r2SCAN+U predicts that Ba3 Fe1 O7 Sb1 (I4mm) (calculated at 600 K) has a lattice thermal conductivity (a) of 3.3 W/(m K), a lattice thermal conductivity (b) of 3.3 W/(m K) and a lattice thermal conductivity (c) of 1.3 W/(m K).